Ni₆AlSi [Fm3̄m]; r²SCAN; magnetic moment: 1.21 μB per formula unit
SrCu6As4 [P-6m2]; optB86b-vdW; net moment per formula unit: 0.00 μB
NbCoB [Cmcm]; r²SCAN; total spin moment: 1.3 μB/formula unit
MgZnBe₂Se₄ [Pc]; r2SCAN+rVV10; net moment per formula unit: 0.00 μB
Co₅Ni₄Cu₃ [Cm]; BEEF-vdW (remark: another spin order may be lower); magnetic moment per formula unit: 10.24 μB
beta-ZrSi [Cmcm]; r2SCAN+rVV10; magnetic moment: 0.00 μB/formula unit
Li₄Zr₃O₈ [C2/m]; r2SCAN+rVV10; magnetic moment: 0.00 μB/formula unit
NaBeBO3 [C2/m]; r2SCAN+rVV10; magnetic moment per formula unit: 0.00 μB
MnTiO4 [P21/c]; r2SCAN+U; magnetic moment: 0.00 μB/formula unit
CuSeO3 [P-1]; r²SCAN; magnetic moment: 0.00 μB per formula unit
NbTe₂ [P6̄m2]; r2SCAN+rVV10 (remark: the magnetic order is undecided); magnetic moment: 0.42 μB per formula unit
Mn₅Fe₃ [R32]; r²SCAN (remark: doubtful; another spin order may be lower); magnetic moment per formula unit: 10.88 μB
CaSc2FeO6 [R-3]; GGA-PBEsol (remark: another spin order may be lower); net magnetic moment: 2.0 μB per formula unit
LiAuF₄ [Ibam]; r2SCAN+rVV10; net magnetic moment per f.u.: 0.00 μ_B
Cs₂ScVF₆ [I4/mmm]; r2SCAN+U; magnetic moment per formula unit: 0.00 μB
NaNi(CO₃)(SO₄) [P2₁]; r2SCAN+U; total magnetic moment: 0.00 μB/formula unit
Ca2TiCrO6 [P4/mmm]; GGA-PBEsol (remark: another spin order may be lower); magnetic moment: 2.00 μB per formula unit
K2CoF6 [Fm-3m]; HSE (remark: doubtful: the run may have ended in a false, metastable or unconverged electronic or spin state); magnetic moment: 1.00 μB/formula unit
MnSc₂Se₂S₂ [Cm]; r²SCAN; total spin moment per formula unit: 0.00 μB
RbLiRuCl₆ [P312]; r2SCAN+rVV10; magnetic moment per formula unit: 2.00 μB
Mn₂OF₅ [Pc]; r²SCAN (remark: another spin order may be lower); total spin moment per formula unit: 7.00 μB
CaGe₂O₅ [Cmce]; r²SCAN; total spin moment per formula unit: 0.00 μB
Na₃ScBr₆ [P2₁/c]; r2SCAN+rVV10; total spin moment: 0.00 μB per formula unit
CrSnO₄ [I4̄m2]; r2SCAN+rVV10; net magnetic moment: 2.00 μB per formula unit